| compound | symmetry | theory | unit cell volume [Å³] | number of atoms in the cell |
|---|---|---|---|---|
| ordered AlP₀.₅Sb₀.₅ | P4̄m2 | SevenNet-0 (machine-learned potential) | 99.08 | 4 |